DFT results

Calculations on Ti4Nb3Sn (P4/mmm) with r2SCAN meta-GGA yield a ρλ figure of merit along the worst transport axis of 23.7 ×10⁻¹⁶ Ω m².
With r²SCAN+U, we obtain for SrLaMnO4 (I4mm) a ρλ figure of merit along the worst transport axis of 509 ×10⁻¹⁶ Ω m² and a degree of spin polarization of the current of 100 %.
With r2SCAN meta-GGA, we obtain for NiCo (#166) a ρλ figure of merit along the worst transport axis of 7.42 ×10⁻¹⁶ Ω m² and a degree of spin polarization of the current of 30 %.
With r2SCAN meta-GGA, we obtain for Zn<sub>3</sub>Pd<sub>4</sub>La<sub>2</sub>Ge (#115) a ρλ figure of merit along the worst transport axis of 28.5 ×10⁻¹⁶ Ω m².
With r2SCAN meta-GGA, we obtain for In<sub>7</sub>Cu<sub>4</sub>La<sub>3</sub> (#12) a ρλ figure of merit along the worst transport axis of 38.2 ×10⁻¹⁶ Ω m².
Calculations on Zr2PTe (R3m) with r2SCAN meta-GGA yield a ρλ figure of merit along the worst transport axis of 14.6 ×10⁻¹⁶ Ω m².
With r2SCAN meta-GGA, we obtain for Fe<sub>4</sub>ScB (#191) a ρλ figure of merit along the worst transport axis of 23.0 ×10⁻¹⁶ Ω m² and a degree of spin polarization of the current of 61 %.
With r2SCAN meta-GGA, we obtain for Al<sub>3</sub>PdMg<sub>2</sub> (#194) a ρλ figure of merit along the worst transport axis of 17.1 ×10⁻¹⁶ Ω m².
With r2SCAN meta-GGA, we obtain for AgAu6Sb (Fmmm) a ρλ figure of merit along the worst transport axis of 17.3 ×10⁻¹⁶ Ω m².
Calculations on Cu<sub>5</sub>Pd<sub>6</sub>Fe (#65) with r2SCAN meta-GGA yield a ρλ figure of merit along the worst transport axis of 17.8 ×10⁻¹⁶ Ω m² and a degree of spin polarization of the current of 56 %.
Calculations on RhLa<sub>3</sub>Sr (#194) with r2SCAN meta-GGA yield a ρλ figure of merit along the worst transport axis of 38.9 ×10⁻¹⁶ Ω m² and a degree of spin polarization of the current of -27 %.
Calculations on Bi<sub>8</sub>Cu<sub>3</sub>Y<sub>4</sub> (#115) with r²SCAN+rVV10 yield a ρλ figure of merit along the worst transport axis of 83.5 ×10⁻¹⁶ Ω m².
With r2SCAN meta-GGA, we obtain for Cu<sub>3</sub>PdLa<sub>2</sub> (#25) a ρλ figure of merit along the worst transport axis of 16.8 ×10⁻¹⁶ Ω m².
With r2SCAN meta-GGA, we obtain for Rh3AuB (R-3m) a ρλ figure of merit along the worst transport axis of 19.9 ×10⁻¹⁶ Ω m².
With r2SCAN meta-GGA, we obtain for Mn<sub>3</sub>Mo<sub>3</sub>Si<sub>2</sub> (#155) a ρλ figure of merit along the worst transport axis of 19.6 ×10⁻¹⁶ Ω m².
Calculations on NH<sub>4</sub>ReCl<sub>6</sub> (#15) with r²SCAN+rVV10 yield a ρλ figure of merit along the worst transport axis of 270 ×10⁻¹⁶ Ω m² and a degree of spin polarization of the current of 100 %.
Calculations on Zn<sub>2</sub>PdSc (#63) with r2SCAN meta-GGA yield a ρλ figure of merit along the worst transport axis of 23.5 ×10⁻¹⁶ Ω m².
Calculations on Cu<sub>2</sub>MgBa (#166) with r2SCAN meta-GGA yield a ρλ figure of merit along the worst transport axis of 21.0 ×10⁻¹⁶ Ω m².
With r2SCAN meta-GGA, we obtain for AlNiY<sub>2</sub>Si (#44) a ρλ figure of merit along the worst transport axis of 32.7 ×10⁻¹⁶ Ω m² and a degree of spin polarization of the current of 10 %.
With r2SCAN meta-GGA, we obtain for Ag<sub>3</sub>Pd<sub>2</sub>Sr (#191) a ρλ figure of merit along the worst transport axis of 16.4 ×10⁻¹⁶ Ω m².
With r2SCAN meta-GGA, we obtain for Mo2Rh3Ir3 (Amm2) a ρλ figure of merit along the worst transport axis of 11.2 ×10⁻¹⁶ Ω m².
With r2SCAN meta-GGA, we obtain for V<sub>4</sub>SiAs<sub>2</sub> (#140) a ρλ figure of merit along the worst transport axis of 30.6 ×10⁻¹⁶ Ω m².
With r2SCAN meta-GGA, we obtain for GaPt<sub>2</sub>LaSi (#129) a ρλ figure of merit along the worst transport axis of 37.4 ×10⁻¹⁶ Ω m².
Calculations on LaCu2SiP (I4mm) with r2SCAN meta-GGA yield a ρλ figure of merit along the worst transport axis of 36.0 ×10⁻¹⁶ Ω m².